Calculated properties

hybrid DFT (HSE06) run on Mg2SnSiAs4 in I-4 finished: optical permittivity ε_opt = 8.88, optical refractive index = 2.98, double refraction = 0.094, below-gap reflectance = 0.247, clamped-ion polarisability = 34.9 Å³ per formula unit
HISS run on HgNiYGe2 in I-4m2, tetragonal, +2.25% biaxial strain parallel to (001) finished: lowest optical phonon frequency at Γ (imaginary shown as negative) = 18.34 cm⁻¹
r2SCAN + SOC run on SrWO4 in P4/nbm, electrons finished: maximum power factor per unit relaxation time (PF/τ) at 300 K = 4.8 ×10¹⁰ W/(m K² s), maximum power factor per unit relaxation time (PF/τ) at 600 K = 13 ×10¹⁰ W/(m K² s), maximum power factor per unit relaxation time (PF/τ) at 900 K = 21 ×10¹⁰ W/(m K² s)
DFT (r2SCAN) run on beta-Ga2O3 in C2/m, Ge on Ga's site next to S on O's site finished: Eb (isolated defects minus complex) for Ge_Ga[+1] + S_O[+2] → (Ge_Ga-S_O)[+3] = -0.97 eV, Eb (isolated defects minus complex) for Ge_Ga[+1] + S_O[0] → (Ge_Ga-S_O)[+1] = -0.14 eV
HSE06 + SOC run on rock-salt YAs in Fm-3m finished: undoped Seebeck coefficient α at 300 K (scattering rate ∝ DOS) = -9 μV/K, undoped Seebeck coefficient α at 600 K (scattering rate ∝ DOS) = -14 μV/K, undoped Seebeck coefficient α at 900 K (scattering rate ∝ DOS) = -16 μV/K
r2SCAN's bands fitted to HSE06's (with spin-orbit coupling) run on chalcopyrite SnBeAs2 finished: energy gap Eg of the band structure used, at the HSE06+SOC level = 1.22 eV
DFT (r2SCAN) run on CuRh2Ni5 in I4/mmm, tetragonal finished: imaginary part of the interband dielectric function at 3 eV = 11, imaginary part of the interband dielectric function at 5 eV = 5.3
r2SCAN+rVV10 with HSE06 band edges run on MoCu2Se4 in P-42m, tetragonal, Mo_Se center, in the growth regime where the defect forms most readily finished: E_f(q = 0, EF = E_VBM) = 5.32 eV, E_f(q = -1, EF = E_VBM) = 6.50 eV, E_f(q = -2, EF = E_VBM) = 8.33 eV